DFT results

the Ba2SrRhO6 (0 0 1) surface in C2/m (top layer half a layer of Sr, then O) was studied in r2SCAN meta-GGA, where its moment within spheres of topmost atoms (Rh) equals 1.19 μB.
Within r2SCAN meta-GGA, BaGa2GeS6 in P1 is found to have a density of 3.80 g/cm³, an energy above competing phases of -9 meV/atom and a cohesive energy of 4.04 eV/atom. When BaGa2GeS6 (trigonal, R3) is measured, the density is 3.89 g/cm³ (calculated from lattice parameters, X-ray).
Within r2SCAN meta-GGA, Sc4SbTe3 in Pmm2 is found to have an energy of formation of -1.3 eV per atom.
ZnIn6Ga3 in P21/c was studied in r2SCAN meta-GGA, where its mean Bader charge (Zn) equals -0.18 e, its mean Bader charge (In) equals 0.13 e and its mean Bader charge (Ga) equals -0.20 e.
LiTiRhSi in F-43m was studied in rSCAN, where its energy of formation equals -0.8 eV per atom.
Within r2SCAN meta-GGA, Pd4AuSb in C2/m is found to have a shear modulus of 32.0 GPa, a Young's modulus of 90.0 GPa, a Poisson ratio of 0.41, a density of 12.7 g/cm³, a hydrostatic bulk modulus of 163 GPa and a universal anisotropy index of 2.7.
Nb6MoFe in I4/mmm was studied in r2SCAN meta-GGA, where its shear modulus equals 60.0 GPa, its Young's modulus equals 163 GPa, its Poisson ratio equals 0.35, its density equals 8.73 g/cm³, its hydrostatic bulk modulus equals 185 GPa and its universal anisotropy index equals 0.14.
Within r2SCAN+U shifted to the HSE06 gap, MnV(PO4)2F2 in P-1 is found to have a refractive index at long wavelengths of 2.09, an electronic permittivity of 4.36, a refractive index at 589 nm of 2.30, a birefringence at long wavelengths of 0.318, a birefringence at 589 nm of 0.494 and an onset of direct absorption at 1 per μm of 2.57 eV.
Rh2IrPt in R-3m was studied in r2SCAN meta-GGA, where its mean interband ε2 from 800 to 2500 nm equals 93.
Within r2SCAN+rVV10, amorphous Hf0.6Al0.25Sc0.15O0.72N0.72 (remark: a learned potential made the glass) is found to have a harmonic heat capacity (100 K) of 0.124 J/(g K), a harmonic heat capacity (150 K) of 0.188 J/(g K), a harmonic heat capacity (200 K) of 0.241 J/(g K), a harmonic heat capacity (250 K) of 0.282 J/(g K), a harmonic heat capacity (300 K) of 0.313 J/(g K) and a harmonic heat capacity (400 K) of 0.353 J/(g K).
Within r2SCAN+rVV10, amorphous Sb33Se67 (at.%) is found to have a harmonic heat capacity (500 K) of 0.264 J/(g K) and a harmonic heat capacity (600 K) of 0.265 J/(g K).
Within r2SCAN with HSE06 band edges, a Sc-site vacancy (VSc) in calcite-type ScBO3 is found to have a zero phonon line (electron capture at charge -2) of 4.03 eV, a relaxation energy (electron capture at charge -2) of 1.40 eV, a mean phonon energy (electron capture at charge -2) of 89 meV, a lower bound on the Huang Rhys factor (electron capture at charge -2) of 15.6, a classical barrier to nonradiative capture (electron capture at charge -2) of 1.24 eV and an emission peak if radiative (electron capture at charge -2) of 2.63 eV.
Within r2SCAN+rVV10, the CoBi3 (0 0 1) surface in P2_1/c (top layer Bi, then Bi and CoBi) is found to have a moment within spheres of topmost atoms (Co) of 0.60 μB.
WSn3S2Se6 in P3m1 was studied in rev-vdW-DF2, where its volume equals 24 Å³ per atom.
Within r2SCAN with HSE06 band edges, a Ta-on-La antisite defect (TaLa) in LaTa3O9 in Pnma (in the growth that favours it most) (remark: further charges may be stable) is found to have a formation energy with Fermi level at valence band top (charge -4) of 19.37 eV.
Within r2SCAN meta-GGA, ZrRuFeAl in F-43m (remark: without LO-TO splitting) is found to have a top optical phonon of 302 cm⁻¹.